DFT results

## BaCrAsO6 (P312), at 600 K
r2SCAN+U results
median free path of the heat carriers: 8.9 nm
median vg of heat-carrying phonons: 2.9 km/s
median relaxation time τ of the heat carriers: 3.7 ps

## CrZrO4 (No. 13), at T = 600 K
r2SCAN+U results
median free path of the heat carriers: 11 nm
median vg of heat-carrying phonons: 4.0 km/s
median relaxation time τ of the heat carriers: 2.4 ps

## SrTm2O4 (Pnma), at 300 K
DFT-r2SCAN results
median free path of the heat carriers: 33 nm
median vg of heat-carrying phonons: 2.6 km/s
median relaxation time τ of the heat carriers: 11 ps

## SrAl2SiO3N2 (No. 19), at T = 600 K
DFT-r2SCAN results
median free path of the heat carriers: 1.5 nm
median vg of heat-carrying phonons: 2.4 km/s
median relaxation time τ of the heat carriers: 0.91 ps

## BaYAgO3 (No. 11), at T = 600 K
DFT-r2SCAN results
median free path of the heat carriers: 11 nm
median vg of heat-carrying phonons: 2.0 km/s
median relaxation time τ of the heat carriers: 5.6 ps

## CaYAsSe (No. 160), at T = 300 K
r2SCAN+rVV10 results
median free path of the heat carriers: 35 nm
median vg of heat-carrying phonons: 2.2 km/s
median relaxation time τ of the heat carriers: 16 ps

## D022 VPt3 (No. 139), at T = 300 K
DFT-r2SCAN results
median free path of the heat carriers: 13 nm
median vg of heat-carrying phonons: 1.8 km/s
median relaxation time τ of the heat carriers: 7.0 ps

## MgFeInO4 (No. 74), at T = 600 K
r2SCAN+U results
median free path of the heat carriers: 59 nm
median vg of heat-carrying phonons: 3.6 km/s
median relaxation time τ of the heat carriers: 15 ps

## Zn3Sn2O7 (No. 36), at T = 600 K
DFT-r2SCAN results
median free path of the heat carriers: 35 nm
median vg of heat-carrying phonons: 3.1 km/s
median relaxation time τ of the heat carriers: 9.4 ps

## WSeS (P-3m1), at 300 K
r2SCAN+rVV10 results
median free path of the heat carriers: 290 nm
median vg of heat-carrying phonons: 2.7 km/s
median relaxation time τ of the heat carriers: 68 ps

## CaIr2P2 (No. 154), at T = 300 K
DFT-r2SCAN results
median free path of the heat carriers: 54 nm
median vg of heat-carrying phonons: 2.2 km/s
median relaxation time τ of the heat carriers: 21 ps

## V3Si2O8 (No. 7), at T = 300 K
r2SCAN+U results
median free path of the heat carriers: 87 nm
median vg of heat-carrying phonons: 4.5 km/s
median relaxation time τ of the heat carriers: 18 ps

## BaCr(PO4)2 (No. 12), at T = 300 K
r2SCAN+U results
median free path of the heat carriers: 5.6 nm
median vg of heat-carrying phonons: 2.8 km/s
median relaxation time τ of the heat carriers: 2.4 ps

## trigonal Li2ZrF6, at T = 300 K
DFT-r2SCAN results
median free path of the heat carriers: 6.6 nm
median vg of heat-carrying phonons: 2.8 km/s
median relaxation time τ of the heat carriers: 2.7 ps

## AgPdF3 (No. 11), at T = 300 K
DFT-r2SCAN results
median free path of the heat carriers: 3.1 nm
median vg of heat-carrying phonons: 1.8 km/s
median relaxation time τ of the heat carriers: 2.0 ps

## luzonite Ga3AlAs4 (P-43m), at 600 K
DFT-r2SCAN results
median free path of the heat carriers: 120 nm
median vg of heat-carrying phonons: 2.5 km/s
median relaxation time τ of the heat carriers: 36 ps

## Sr2CdWO6 (P21/c), at 300 K
DFT-r2SCAN results
median free path of the heat carriers: 19 nm
median vg of heat-carrying phonons: 2.5 km/s
median relaxation time τ of the heat carriers: 6.9 ps

## Pt2Sc2O7 (No. 227), at T = 300 K
DFT-r2SCAN results
median free path of the heat carriers: 210 nm
median vg of heat-carrying phonons: 3.8 km/s
median relaxation time τ of the heat carriers: 35 ps

## CsVN2 (No. 227), at T = 600 K
DFT-r2SCAN results
median free path of the heat carriers: 2.2 nm
median vg of heat-carrying phonons: 5.0 km/s
median relaxation time τ of the heat carriers: 0.39 ps

## Sr3ZnPtO6 (R-3c), at 300 K
DFT-r2SCAN results
median free path of the heat carriers: 10 nm
median vg of heat-carrying phonons: 2.8 km/s
median relaxation time τ of the heat carriers: 3.4 ps

## RbGdS2 (R-3m), at 300 K
r2SCAN+rVV10 results
median free path of the heat carriers: 27 nm
median vg of heat-carrying phonons: 2.0 km/s
median relaxation time τ of the heat carriers: 13 ps

## NaCrGe2O6 pyroxene, at T = 300 K
r2SCAN+U results
median free path of the heat carriers: 23 nm
median vg of heat-carrying phonons: 3.4 km/s
median relaxation time τ of the heat carriers: 6.5 ps

## Yb(OH)2Cl (No. 62), at T = 300 K
r2SCAN+rVV10 results
median free path of the heat carriers: 21 nm
median vg of heat-carrying phonons: 2.2 km/s
median relaxation time τ of the heat carriers: 8.4 ps

## double perovskite Ba2MnMoO6 (Fm-3m), at 600 K
r2SCAN+U results
median free path of the heat carriers: 4.6 nm
median vg of heat-carrying phonons: 2.7 km/s
median relaxation time τ of the heat carriers: 2.0 ps

## BaCa2V2O8 (No. 148), at T = 300 K
DFT-r2SCAN results
median free path of the heat carriers: 6.1 nm
median vg of heat-carrying phonons: 2.5 km/s
median relaxation time τ of the heat carriers: 3.0 ps

## Ni3Mo2O8(TeO3) (No. 12), at T = 600 K
r2SCAN+U results
median free path of the heat carriers: 19 nm
median vg of heat-carrying phonons: 2.8 km/s
median relaxation time τ of the heat carriers: 5.9 ps

## Zr2Pd2InSb (No. 122), at T = 300 K
DFT-r2SCAN results
median free path of the heat carriers: 72 nm
median vg of heat-carrying phonons: 2.5 km/s
median relaxation time τ of the heat carriers: 22 ps

## Mn4GeSe8 (No. 216), at T = 300 K
DFT-r2SCAN results
median free path of the heat carriers: 26 nm
median vg of heat-carrying phonons: 1.7 km/s
median relaxation time τ of the heat carriers: 14 ps

## MgRh2IrO6 (No. 146), at T = 300 K
DFT-r2SCAN results
median free path of the heat carriers: 97 nm
median vg of heat-carrying phonons: 3.4 km/s
median relaxation time τ of the heat carriers: 27 ps

## Sc6TeO12 (No. 148), at T = 300 K
DFT-r2SCAN results
median free path of the heat carriers: 57 nm
median vg of heat-carrying phonons: 4.4 km/s
median relaxation time τ of the heat carriers: 11 ps

## SbTeI (No. 12), at T = 300 K
r2SCAN+rVV10 results
median free path of the heat carriers: 11 nm
median vg of heat-carrying phonons: 1.3 km/s
median relaxation time τ of the heat carriers: 8.9 ps

## In2AlAs3 (I-4m2), at 300 K
r2SCAN+rVV10 results
median free path of the heat carriers: 270 nm
median vg of heat-carrying phonons: 2.3 km/s
median relaxation time τ of the heat carriers: 100 ps